Computed values

| Crystal | Symmetry | Method | Result |
|---|---|---|---|
| SnHfSSe3 | Pm | r2SCAN+rVV10 | unit cell volume 152.2 Å³; number of formula units Z 1 |
| rhombohedral Sr₂Au₃Si | R3̄m | r²SCAN | unit cell volume (hexagonal axes) 396.0 Å³; number of formula units Z 3; volume per atom 22.00 Å³ |